Computed values

trigonal Fr2KAt3 (space group P-3m1, trigonal) by HSE06 → computed band-gap energy 3.75 eV
Eu3Pd2Sn2 (space group Pbcm) by r²SCAN → Eu-5d N(EF) per eV per Eu atom 0.43, Eu-4f N(EF) per eV per Eu atom 0.68, Pd-4d N(EF) per eV per Pd atom 0.26, Sn-5s N(EF) per eV per Sn atom 0.021, Sn-5p N(EF) per eV per Sn atom 0.60
triclinic SbPS4 (antimony thiophosphate) (space group P-1, triclinic), V_{S} center, site 2i at 0.2 0.87 0.75 by r2SCAN+rVV10 with HSE06 band edges (remark: further charges may be stable) → (2+/0) thermodynamic transition level above the valence band edge 0.63 eV, (2+/0) thermodynamic transition level below the conduction band edge 2.12 eV, acceptor ionization energy (0/-) 2.08 eV, (0/-) thermodynamic transition level below the conduction band edge 0.66 eV, (-/2-) thermodynamic transition level above the valence band edge 2.49 eV, (-/2-) thermodynamic transition level below the conduction band edge 0.26 eV
cubic WCo (space group Pm-3m, cubic) by PBEsol (remark: not the ground state) → magnetic moment 0.78 Bohr magnetons per atom
orthorhombic Sc2Co2Ge (space group Immm, orthorhombic) by r²SCAN → logarithmic volume derivative of the magnetic moment 2.50, modulus of hydrostatic compression 114 GPa
Cd5HgZn2Se8 (space group P3m1) by Stillinger-Weber (force field) → polycrystalline shear modulus in the Voigt-Reuss-Hill approximation 28.49 GPa, isotropic Young's modulus in the Voigt–Reuss–Hill (VRH) scheme 73.18 GPa, elastic constant C11 102.1 GPa, elastic constant C12 39.43 GPa, elastic constant C13 33.03 GPa, elastic constant C33 94.82 GPa
tetragonal FeNi9Ga2 (space group P4/mmm, tetragonal) by r²SCAN → mean Fe Bader volume 10.0 Å^3, mean Ni Bader volume 11.1 Å^3, mean Ga Bader volume 11.0 Å^3
tetragonal MnRu4Pb3 (space group I4/mmm, tetragonal) by HSE06 → computed band-gap energy 0.00 eV
tetragonal Mo3In (space group P4/mmm, tetragonal) by PET-MAD-S 1.6 (machine-learned potential) (remark: doubtful: it relaxed to a cell whose proportions differ from the given one's by over 8%) → lowest zone-center optical phonon frequency (negative if imaginary) 130.0 1/cm
tetragonal Ti2RuIr (space group P4/mmm, tetragonal) by r²SCAN → average net Bader charge per Ti atom 1.50 e, average net Bader charge per Ru atom -1.19 e, average net Bader charge per Ir atom -1.81 e
rhombohedral ZnAlAsS (space group R3m, rhombohedral) by r²SCAN → average LO phonon energy 41 meV
monoclinic Rb2TbScTe4 (space group P2/m, monoclinic), V_{Tb} center, in the growth that favours it most by r2SCAN+rVV10 with HSE06 band edges (remark: further charges may be stable) → defect formation enthalpy with the Fermi energy at midgap 1.82 eV